First-principles data

- cubic niobium nitride (100)/cubic lithium oxide (111) stack: r²SCAN+rVV10 shortest distance across 2.02 Å, interface dipole 1.57 eV
- hexagonal tantalum diboride (10-11)/cubic gadolinium oxide (110) stack: r²SCAN+rVV10 shortest distance across 1.47 Å, interface dipole 2.32 eV